Crystal & Symmetry & System & Method & Remark & Result \\
\hline
SrTi0.75Zr0.25O3/Ag0.5Na0.5NbO3 heterojunction, (001) orientation, at the in-plane lattice constant of NdGaO3 & - & - & a dielectric-dependent hybrid + spin-orbit coupling & - & valence band discontinuity ΔEv (positive if higher in SrTi0.75Zr0.25O3) -0.896 eV; calculated band gap Eg of SrTi0.75Zr0.25O3 3.825 eV; calculated band gap Eg of Ag0.5Na0.5NbO3 2.391 eV \\
orthorhombic Ba2GeSe & Cmcm, no. 63 & - & r2SCAN+rVV10 & - & real relative permittivity (n² − k²) at 633 nm 7.6; imaginary dielectric function ε2(633 nm) 4.9 \\
tetragonal AgHg2InTe4(001) surface & I-42m, no. 121 & - & DFT-r2SCAN & - & surface energy γ 0.1 J/m^2 \\
rhombohedral Cd2Mg5S4Se3 & R3m, no. 160 & - & DFT-HSE06 & doubtful: it includes the strain energy of another functional's geometry & ΔHf -1.3 eV atom⁻¹ \\
tetragonal BaAu2SiTe4 & I-42m, no. 121 & - & r2SCAN+rVV10 & - & plasma frequency 1.51 eV; rms band velocity at the Fermi level 7.06 ×10⁵ m/s; ρ0λ product 158 ×10⁻¹⁶ Ω m²; minimum unscreened plasma frequency 0.93 eV; largest principal plasma frequency 1.73 eV; product of bulk resistivity and mean free path (ρ0λ) along the optimal axis 128 ×10⁻¹⁶ Ω m² \\
orthorhombic Ag10Au2In3Ga & Pmmm, no. 47 & - & MACE-MPA-0 (machine-learned potential) & - & frequency of the lowest Γ-point optical mode (negative values denote imaginary frequencies) 36.80 cm⁻¹ \\
monoclinic Y2Te & C2/m, no. 12 & - & r2SCAN+rVV10 & - & elastic modulus c44 31.3 GPa; elastic modulus c55 34.5 GPa; elastic modulus c66 55.1 GPa; elastic modulus c15 5.4 GPa; elastic modulus c25 7.5 GPa; elastic modulus c35 -6.0 GPa \\
Y2Pd4InGa3 & P-4m2 & - & DFT-r2SCAN & - & reflection dip wavelength λ_dip 460 nm; reflectivity at the dip wavelength 39 % \\
RuB & Immm & - & DFT-PBEsol & - & volume 10 Å³ per atom \\
Ba(110)/In2O3(01−12) (corundum type) & - & - & r2SCAN+rVV10 & this method failed its lab check & separation work 2.32 J/m^2; work of adhesion (capped at twice the metal surface energy) 0.80 J/m^2; contact angle θ 0 degrees \\
In(101)/tugarinovite-type WO2(100) & - & - & r2SCAN+rVV10 & - & separation work 0.99 J/m^2; work of adhesion (capped at twice the metal surface energy) 0.99 J/m^2; contact angle θ 24 degrees; metal–substrate distance 2.14 Å \\
TiWPtAl3 & Amm2 & -3% uniaxial strain along [010] & DFT-PBEsol & - & frequency of the lowest Γ-point optical mode (negative values denote imaginary frequencies) 106.8 cm⁻¹ \\